a (110)-oriented C15 HfCr₂ surface (terminated by a half layer of Cr over HfCr) was studied in DFT-r2SCAN, where its outer atoms move out from slab middle (Cr) equals 0.09 Å.

a (01-11)-oriented alpha-ditantalum carbide surface [P-3m1, #164] (terminated by Ta over C) was studied in DFT-r2SCAN, where its outer atoms move out from slab middle (Ta) equals -0.13 Å.

The (110) surface of AlCl3 [C2/m] (ending in Cl over Al) was studied in r2SCAN+rVV10, where its outer atoms move out from slab middle (Cl) equals 0.90 Å.

Within DFT-r2SCAN, the (10-10) face of Cr₂S₃ (chromic sulfide) [P-31c, #163] (terminated by Cr₃S₄ over Cr₂S₄) is found to have an outer atoms move out from slab middle (S) of 0.18 Å and an outer atoms move out from slab middle (Cr) of -0.32 Å.

The (100) surface of TeF4 [P212121] (ending in F over F (out of TeF), F, Te (out of TeF), F and F) was studied in r2SCAN+rVV10, where its outer atoms move out from slab middle (F) equals -0.07 Å.

Within r2SCAN+rVV10, a (101)-oriented BaMnSb₂ surface [I4/mmm, #139] (terminated by a half layer of Sb over Sb and Mn) is found to have an outer atoms move out from slab middle (Sb) of -0.05 Å.

a (100)-oriented Zr₄CO surface [P2/m, #10] (terminated by 2 Zr over CO) was studied in DFT-r2SCAN, where its outer atoms move out from slab middle (Zr) equals -0.06 Å.

Within DFT-r2SCAN, the (100) face of NaY(BH₄)₄ (sodium yttrium borohydride) [C222₁, #20] (terminated by a half layer of H over 2 H (out of B₂H₂), 2 B (out of B₂H₂), 2 H, a half layer of H and 2 H) is found to have an outer atoms move out from slab middle (H) of -0.07 Å.

a (0001)-oriented Rb₅InPb₈ surface [R-3m, #166] (terminated by a half layer of Rb over Pb) was studied in DFT-r2SCAN, where its outer atoms move out from slab middle (Rb) equals -0.91 Å.

a (10-12)-oriented Ba₃Hf₂TiO₉ surface [P-3m1, #164] (terminated by a half layer of O over Ba₃Hf₂TiO₃) was studied in DFT-r2SCAN, where its outer atoms move out from slab middle (O) equals -0.34 Å.

Within DFT-r2SCAN, a (110)-oriented BaNpO₂(PO₄)·H₂O surface [P2₁/c, #14] (terminated by OH (out of BaO₂PH) over H, H (out of NpO₃H), O, OH (out of O₂H), O (out of BaO), BaO (out of BaO₃H), NpO₃ (out of NpO₃H), Np, P, BaOP (out of BaO₂PH) and O) is found to have an outer atoms move out from slab middle (O) of -0.02 Å and an outer atoms move out from slab middle (H) of 0.70 Å.

Within DFT-r2SCAN, the (0001) surface of Ti2In2N [R-3m] (ending in In over Ti) is found to have an outer atoms move out from slab middle (In) of 0.06 Å.

a (101)-oriented Pd₅SnSi surface [P4/mmm, #123] (terminated by a half layer of Pd over Pd and Pd) was studied in DFT-r2SCAN, where its outer atoms move out from slab middle (Pd) equals -0.14 Å.

a (101)-oriented Te₃SeO₈ surface [P-1, #2] (terminated by Te over O) was studied in r2SCAN+rVV10, where its outer atoms move out from slab middle (Te) equals -0.46 Å.

Within DFT-r2SCAN, a (0001)-oriented ErHg₃ surface [P6₃/mmc, #194] (terminated by ErHg₃ over ErHg₃) is found to have an outer atoms move out from slab middle (Er) of -0.19 Å and an outer atoms move out from slab middle (Hg) of 0.16 Å.

The (111) surface of Rh2Al9 [P21/c] (ending in Al over Al and 2 Al) was studied in DFT-r2SCAN, where its outer atoms move out from slab middle (Al) equals -0.03 Å.

a (100)-oriented InGa₂N₃ surface [Cmc2₁, #36] (terminated by N over Ga) was studied in DFT-r2SCAN, where its outer atoms move out from slab middle (N) equals -0.02 Å.

a (100)-oriented Pd₃In₇ surface [Im-3m, #229] (terminated by a half layer of In over 4 In) was studied in DFT-r2SCAN, where its outer atoms move out from slab middle (In) equals 0.17 Å.

a (0001)-oriented V₅Ge₃ surface [P6₃/mcm, #193] (terminated by a half layer of V over V₃Ge₃) was studied in DFT-r2SCAN, where its outer atoms move out from slab middle (V) equals -0.12 Å.

a (11-2)-oriented La₆Ge₂Te₃Se surface [C2/m, #12] (terminated by La₆Ge₂Te₃Se over La₆Ge₂Te₃Se) was studied in r2SCAN+rVV10, where its outer atoms move out from slab middle (Ge) equals -0.03 Å, its outer atoms move out from slab middle (Te) equals 0.16 Å and its outer atoms move out from slab middle (Se) equals -0.02 Å.

Within DFT-r2SCAN, the (10-10) surface of MgZr2C [P63/mmc] (ending in Mg (out of MgZr2) over 2 Zr (out of MgZr2) and 2 C) is found to have an outer atoms move out from slab middle (Mg) of -0.49 Å.

Within DFT-r2SCAN, a (10-11)-oriented Hf₂VFe₃ surface [R-3m, #166] (terminated by a half layer of Fe over Hf) is found to have an outer atoms move out from slab middle (Fe) of -0.20 Å.

The (201) face of As₂Se₃ (diarsenic triselenide) [Pnma, #62] (terminated by Se over As₃Se₃) was studied in r2SCAN+rVV10, where its outer atoms move out from slab middle (Se) equals -0.15 Å.

Within DFT-r2SCAN, a (0001)-oriented BaPb3-type yttrium trialuminide surface (terminated by Y over 3 Al) is found to have an outer atoms move out from slab middle (Y) of 0.01 Å.

a (001)-oriented Ta₂VF₁₂ surface [P-1, #2] (terminated by F over F, F and Ta) was studied in r2SCAN+U+rVV10, where its outer atoms move out from slab middle (F) equals 0.01 Å.

Within DFT-r2SCAN, a (001)-oriented ordered Ta₀.₅Nb₂.₅C₂ surface [C2/m, #12] (terminated by a half layer of Nb over Nb and C) is found to have an outer atoms move out from slab middle (Nb) of -0.22 Å.